{"compound": "Cu₆FeSnS₈", "space_group": "F4̄3m", "method": "DFT (r2SCAN)", "net magnetization [μ_B/atom]": 0.13}
{"compound": "Ca7SCl12", "space_group": "R-3", "method": "r2SCAN+rVV10", "VB1–VB2 splitting [eV]": 0.00}
{"compound": "ScAgSSe", "space_group": "R3m", "method": "optB88-vdW", "V/N [Å3/atom]": 22.5}
{"compound": "K₂Na₂W₃MoO₁₂", "space_group": "Amm2", "method": "r2SCAN+U", "ΔHf [eV per atom]": -2.21}
{"compound": "In₂As", "space_group": "P3̄m1", "method": "r2SCAN+rVV10", "real part of the dielectric function at 633 nm": -2.8, "ε″(633 nm)": 37}
{"compound": "CsRbGd₂O₄", "space_group": "P6̄m2", "method": "r2SCAN shifted to the HSE06 gap", "n(E ⊥ c) at 589 nm": 1.97, "refractive index along the c axis at 589 nm": 1.90}
{"compound": "NaSn₂F₅", "space_group": "P4₂/nbc", "method": "DFT (r2SCAN)", "ΔHf [eV per atom]": -2.58}
{"compound": "Ca₄Ni₁₃C₄", "space_group": "Cmmm", "method": "DFT (r2SCAN)", "Ca 3d PDOS at EF (states/eV/Ca atom)": 0.15, "Ni 3d PDOS at EF (states/eV/Ni atom)": 0.63, "C 2p PDOS at EF (states/eV/C atom)": 0.25}